SrNiRhSi2 (No. 119)
functional: DFT-r2SCAN
energy above hull: 58 meV/atom
cohesive energy: 4.97 eV/atom
states at Fermi level: 0.65 per eV per atom
unenhanced Sommerfeld coefficient: 7.70 mJ/(mol K²)
density: 5.86 g/cm³

La3YPt4 (P-1)
functional: DFT-r2SCAN
energy above hull: 11 meV/atom
cohesive energy: 6.11 eV/atom
states at Fermi level: 0.68 per eV per atom
unenhanced Sommerfeld coefficient: 12.80 mJ/(mol K²)
density: 10.91 g/cm³
formation energy with spin-orbit coupling: -1.244 eV/atom

Zr6InSn (No. 187)
functional: DFT-r2SCAN
energy above hull: 23 meV/atom
cohesive energy: 5.31 eV/atom
states at Fermi level: 0.55 per eV per atom
unenhanced Sommerfeld coefficient: 10.32 mJ/(mol K²)
density: 7.24 g/cm³
formation energy with spin-orbit coupling: -0.339 eV/atom

MgAg4Ga2 (Fddd)
functional: DFT-r2SCAN
energy above hull: 54 meV/atom
cohesive energy: 2.72 eV/atom
states at Fermi level: 0.22 per eV per atom
unenhanced Sommerfeld coefficient: 3.64 mJ/(mol K²)
density: 7.87 g/cm³

Mg2Ir5Si3 (No. 36)
functional: DFT-r2SCAN
energy above hull: 62 meV/atom
cohesive energy: 5.93 eV/atom
states at Fermi level: 0.36 per eV per atom
unenhanced Sommerfeld coefficient: 8.5 mJ/(mol K²)
density: 12.59 g/cm³
formation energy with spin-orbit coupling: -0.601 eV/atom

Fe3Ga2 (R-3m)
functional: DFT-r2SCAN
energy above hull: 64 meV/atom
cohesive energy: 3.99 eV/atom
states at Fermi level: 0.48 per eV per atom
unenhanced Sommerfeld coefficient: 5.60 mJ/(mol K²)
density: 7.44 g/cm³

K3RaI4 (No. 194)
functional: r²SCAN+rVV10
energy above hull: 22 meV/atom
cohesive energy: 2.92 eV/atom
states at Fermi level: 0.03 per eV per atom
unenhanced Sommerfeld coefficient: 0.56 mJ/(mol K²)
density: 4.00 g/cm³
formation energy with spin-orbit coupling: -1.620 eV/atom

FeNi (No. 8)
functional: DFT-r2SCAN
energy above hull: 76 meV/atom
cohesive energy: 4.69 eV/atom
states at Fermi level: 0.73 per eV per atom
unenhanced Sommerfeld coefficient: 3.46 mJ/(mol K²)
density: 8.44 g/cm³
experiment: FeNi (tetrataenite, P4/mmm): density = 8.275 g/cm³ (calculated from cell)

Fe9ZnGe2 (I4/mmm)
functional: DFT-r2SCAN
energy above hull: 51 meV/atom
cohesive energy: 4.28 eV/atom
states at Fermi level: 0.50 per eV per atom
unenhanced Sommerfeld coefficient: 14.2 mJ/(mol K²)
density: 8.16 g/cm³

Mn5Se8 (P-3m1)
functional: DFT-r2SCAN
energy above hull: 25 meV/atom
cohesive energy: 3.53 eV/atom
states at Fermi level: 0.33 per eV per atom
unenhanced Sommerfeld coefficient: 10.1 mJ/(mol K²)
density: 5.34 g/cm³

Ti2BN (No. 63)
functional: DFT-r2SCAN
energy above hull: 19 meV/atom
cohesive energy: 6.53 eV/atom
states at Fermi level: 0.34 per eV per atom
unenhanced Sommerfeld coefficient: 3.24 mJ/(mol K²)
density: 4.96 g/cm³

TiFe4Si2 (No. 136)
functional: DFT-r2SCAN
energy above hull: 121 meV/atom
cohesive energy: 4.95 eV/atom
states at Fermi level: 0.60 per eV per atom
unenhanced Sommerfeld coefficient: 9.94 mJ/(mol K²)
density: 6.13 g/cm³